{"compound": "V3O7", "space_group": "C2/c", "method": "r2SCAN+U and HSE06", "static dielectric constant ε0": 15.4}
{"compound": "Li3Nb3TeO12", "space_group": "P1, no. 1", "method": "r2SCAN", "static dielectric constant ε0": 33.3}
{"compound": "HfZrO4", "space_group": "P21", "method": "r2SCAN", "static dielectric constant ε0": 23.6, "expt.": "Hf0.5Zr0.5O2 (alloy, mixed orthorhombic/tetragonal): static permittivity 61 (298 K, 10 nm ALD film, oxygen-deficient (0.1 s ozone dose), 1 kHz, zero bias, small-signal capacitance)"}
{"compound": "AgCd2InS4", "space_group": "I-42m, no. 121", "method": "r2SCAN and r2SCAN+rVV10", "static dielectric constant ε0": 9.2}
{"compound": "tarapacaite (K2CrO4)", "method": "revPBE+D3", "static dielectric constant ε0": 7.8, "expt.": "static permittivity 7.3 (293 K)"}
{"compound": "zinc-blende CuBr", "method": "r2SCAN+rVV10", "static dielectric constant ε0": 7.0, "expt.": "static permittivity 8 (zincblende, 298 K)"}
{"compound": "demicheleite-(I) (BiSI)", "space_group": "Pnma, no. 62", "method": "r2SCAN and r2SCAN+rVV10", "static dielectric constant ε0": 38.5}
{"compound": "NaCl-type MgSe", "system": "-1.5% uniaxial strain parallel to [111]", "method": "r2SCAN", "static dielectric constant ε0": 16.5}
{"compound": "MgZn3S2Se2", "space_group": "R3m, no. 160", "method": "r2SCAN", "static dielectric constant ε0": 8.5}
{"compound": "CaF2", "space_group": "P42/mnm", "method": "r2SCAN", "static dielectric constant ε0": 6.3, "expt.": "CaF2 (Fm-3m): static permittivity 6.47"}
{"compound": "InGa5P6", "space_group": "P3m1, no. 156", "method": "PBEsol", "remark": "doubtful", "static dielectric constant ε0": 12.6}
{"compound": "Mg2PbSnS4", "space_group": "P2/m, no. 10", "method": "PBEsol", "remark": "doubtful", "static dielectric constant ε0": 49.9}